[DFT-r2SCAN] RuIrCuPt in P4mm, #99: cell volume = 54.75 Å³, number of atoms in the cell = 4
[PET-OMat-S (machine-learned potential)] ErNbC2 in R-3m, #166: cell volume (hexagonal axes, 12 atoms) = 156.8 Å³
[DFT-r2SCAN] Ti2CuSi2 in C2/m, #12: cell volume = 283.0 Å³, number of atoms in the cell = 20
[r²SCAN+rVV10] TaFe2As3 in P-6m2, #187: volume of the unit cell = 98.82 Å³, number of atoms in the cell = 6
[DFT (LDA)] chalcopyrite ZnSnAs2 in I-42d: unit cell volume (16 atoms) = 388.7 Å³
[PET-OMat-S (machine-learned potential)] Na2AgAuSe2 in P-6m2, #187: cell volume (6 atoms) = 142.0 Å³
[DFT-PBEsol] half-Heusler TiRhSb in F-43m: conventional cell volume (Z = 4) = 223.3 Å³, volume per atom = 18.61 Å³
[DFT-r2SCAN] ZnAlGeN3 in P21, #4: conventional cell volume (12 atoms) = 132.6 Å³